DFT results

[rVV10] Y₃Si (R3̄m, No. 166): theoretical bandgap = 0.00 eV
[LDA (VWN)] Ba₂Au₂Sn (Immm, No. 71): theoretical bandgap = 0.00 eV
[HISS] Sr₂CaSbBr₂Cl (P4/mmm, No. 123): theoretical bandgap = 2.54 eV
[HSE06] Mg₂InSbN₄ (Pc, No. 7): theoretical bandgap = 2.37 eV
[r²SCAN] Sr8CuIn2 (C2/m): theoretical bandgap = 0.00 eV
[HSE06] Ga₂AlAsTe₃ (Pc, No. 7): theoretical bandgap = 1.07 eV
[HSE06] Sn₂Mg₂S₃Te (P4mm, No. 99): theoretical bandgap = 0.00 eV
[HSE06] Rb₂CuTaSe₄ (Fddd, No. 70): theoretical bandgap = 2.92 eV
[HSE06] CaNb2O6 (C2/m): theoretical bandgap = 5.26 eV
[WC] RhPt₈Al₂ (C2/m, No. 12): theoretical bandgap = 0.00 eV
[TASK] HfZrS₄ (P2/m, No. 10), uniaxial [010] strain of -1%: theoretical bandgap = 1.75 eV
[HSE06] K2BiInS4 (P2/m): theoretical bandgap = 2.14 eV